monoclinic La3RuIn in P21/m, no. 11 was studied in DFT-r2SCAN, where its nearest neighbours (La–Ru) equals 2.51 Å and its nearest neighbours (Ru–In) equals 2.87 Å.
Within DFT-r2SCAN, orthorhombic SrPt5Au7 in Imm2, no. 44 is found to have a nearest neighbours (Pt–Pt) of 2.69 Å, a nearest neighbours (Pt–Au) of 2.72 Å and a nearest neighbours (Sr–Au) of 3.11 Å.
monoclinic LaRhCuSn2 in P21/m, no. 11 was studied in DFT-r2SCAN, where its nearest neighbours (Rh–Sn) equals 2.60 Å, its nearest neighbours (Cu–Sn) equals 2.61 Å and its nearest neighbours (La–Cu) equals 3.26 Å.
orthorhombic GaPSe2S2 in P222, no. 16 was studied in r²SCAN+rVV10, where its nearest neighbours (P–S) equals 2.07 Å, its nearest neighbours (P–Se) equals 2.22 Å, its nearest neighbours (Ga–S) equals 2.27 Å and its nearest neighbours (Ga–Se) equals 2.40 Å.
Within r²SCAN+rVV10, trigonal Fr3K(TeO3)2 in P-3m1, no. 164 is found to have a nearest neighbours (Te–O) of 1.86 Å, a nearest neighbours (K–O) of 2.74 Å and a nearest neighbours (Fr–O) of 3.15 Å.
Within DFT-r2SCAN, monoclinic Sr5Ag5Zn2 in C2/m, no. 12 is found to have a nearest neighbours (Ag–Zn) of 2.66 Å, a nearest neighbours (Ag–Ag) of 2.98 Å, a nearest neighbours (Sr–Ag) of 3.26 Å and a nearest neighbours (Sr–Zn) of 3.28 Å.
Within DFT-r2SCAN, tetragonal Pd8Si in I4/mmm, no. 139 is found to have a nearest neighbours (Pd–Pd) of 2.66 Å and a nearest neighbours (Pd–Si) of 2.68 Å.
monoclinic C10H24Cl2GeP2 in C2/c, no. 15 was studied in r²SCAN+rVV10, where its nearest neighbours (C–H) equals 1.09 Å, its nearest neighbours (C–P) equals 1.82 Å, its nearest neighbours (Ge–P) equals 2.46 Å and its nearest neighbours (Ge–Cl) equals 2.59 Å.
Within r²SCAN+rVV10, SrMnC in P4/nmm is found to have a nearest neighbours (Mn–C) of 2.01 Å and a nearest neighbours (Sr–C) of 2.98 Å.
triclinic C7H3Cl2NO in P-1, no. 2 was studied in r²SCAN+rVV10, where its nearest neighbours (H–O) equals 0.99 Å, its nearest neighbours (C–H) equals 1.08 Å, its nearest neighbours (C–N) equals 1.16 Å, its nearest neighbours (C–O) equals 1.32 Å, its nearest neighbours (C–C) equals 1.38 Å and its nearest neighbours (C–Cl) equals 1.72 Å.
Fe3N in C2221 was studied in DFT-r2SCAN, where its nearest neighbours (Fe–N) equals 1.92 Å.
Within DFT-r2SCAN, tetragonal CeZnGeO in P4/nmm, no. 129 is found to have a nearest neighbours (Ce–O) of 2.34 Å and a nearest neighbours (Zn–Ge) of 2.55 Å.
Within DFT-r2SCAN, orthorhombic MoSnSb in Fddd, no. 70 is found to have a nearest neighbours (Mo–Sb) of 2.75 Å and a nearest neighbours (Sn–Sn) of 2.89 Å.
tetragonal Sr3Cu2O6 in I4/mmm, no. 139 was studied in DFT-r2SCAN, where its nearest neighbours (Cu–O) equals 1.94 Å and its nearest neighbours (Sr–O) equals 2.47 Å.
Within DFT-r2SCAN, tetragonal Sr2Pt3AgSn4 in P-4m2, no. 115 is found to have a nearest neighbours (Pt–Sn) of 2.65 Å, a nearest neighbours (Ag–Sn) of 2.73 Å and a nearest neighbours (Sr–Pt) of 3.54 Å.
Within DFT-r2SCAN, tetragonal Sc4CS3 in I4/mmm, no. 139 is found to have a nearest neighbours (Sc–C) of 2.22 Å and a nearest neighbours (Sc–S) of 2.55 Å.
monoclinic Ga2Se3 in P21/c, no. 14 was studied in r²SCAN+rVV10, where its nearest neighbours (Ga–Se) equals 2.34 Å.
Within DFT-r2SCAN, CaBi6O4(PO4)4 in P-1 is found to have a nearest neighbours (P–O) of 1.54 Å, a nearest neighbours (Bi–O) of 2.11 Å and a nearest neighbours (Ca–O) of 2.39 Å.
Within DFT-r2SCAN, hexagonal Ta4ZnC3 in P63/mmc, no. 194 is found to have a nearest neighbours (Ta–C) of 2.16 Å and a nearest neighbours (Ta–Zn) of 2.83 Å.
Within DFT-r2SCAN, tetragonal HfPt12In3 in P4/mmm, no. 123 is found to have a nearest neighbours (Hf–Pt) of 2.81 Å, a nearest neighbours (Pt–Pt) of 2.81 Å and a nearest neighbours (Pt–In) of 2.82 Å.
Within DFT-r2SCAN, MgCo6Ge6 in Immm is found to have a nearest neighbours (Co–Ge) of 2.38 Å, a nearest neighbours (Ge–Ge) of 2.47 Å and a nearest neighbours (Mg–Ge) of 2.57 Å.
Within r²SCAN+rVV10, BaNiO3-type BaTiSe3 is found to have a nearest neighbours (Ti–Se) of 2.55 Å and a nearest neighbours (Ba–Se) of 3.51 Å.
triclinic C26H30N2NiO4P2S4 in P-1, no. 2 was studied in r²SCAN+rVV10, where its nearest neighbours (N–Ni) equals 2.09 Å.
tetragonal LaNiCN in P4/nmm, no. 129 was studied in DFT-r2SCAN, where its nearest neighbours (C–N) equals 1.39 Å, its nearest neighbours (Ni–C) equals 2.16 Å and its nearest neighbours (La–N) equals 2.58 Å.
Within DFT-r2SCAN, orthorhombic La6Zn2Ga in Fmmm, no. 69 is found to have a nearest neighbours (La–Zn) of 3.22 Å and a nearest neighbours (La–Ga) of 3.24 Å.
tetragonal Y2NiIr3Ga4 in P-4m2, no. 115 was studied in DFT-r2SCAN, where its nearest neighbours (Ir–Ga) equals 2.43 Å, its nearest neighbours (Ni–Ga) equals 2.43 Å and its nearest neighbours (Y–Ir) equals 3.13 Å.
Within DFT-r2SCAN, monoclinic La2Ir2Si in C2/c, no. 15 is found to have a nearest neighbours (Ir–Si) of 2.48 Å and a nearest neighbours (La–Ir) of 3.03 Å.
trigonal AgCrSe2 in P-3m1, no. 164 was studied in DFT-r2SCAN, where its nearest neighbours (Cr–Se) equals 2.57 Å and its nearest neighbours (Ag–Se) equals 2.87 Å.
Within DFT-r2SCAN, Sr2PdH6 in I4/mmm is found to have a nearest neighbours (Pd–H) of 1.67 Å and a nearest neighbours (Sr–H) of 2.41 Å.
Ca2NiRhSn4 in Amm2 was studied in DFT-r2SCAN, where its nearest neighbours (Ni–Sn) equals 2.66 Å, its nearest neighbours (Rh–Sn) equals 2.73 Å, its nearest neighbours (Ca–Ni) equals 3.01 Å and its nearest neighbours (Ca–Rh) equals 3.02 Å.
tetragonal MoMnGa in I4mm, no. 107 was studied in DFT-r2SCAN, where its nearest neighbours (Mn–Ga) equals 2.64 Å and its nearest neighbours (Mo–Mn) equals 2.64 Å.
tetragonal Sc12TiAl3 in P4/mmm, no. 123 was studied in DFT-r2SCAN, where its nearest neighbours (Sc–Sc) equals 3.12 Å, its nearest neighbours (Sc–Al) equals 3.14 Å and its nearest neighbours (Sc–Ti) equals 3.14 Å.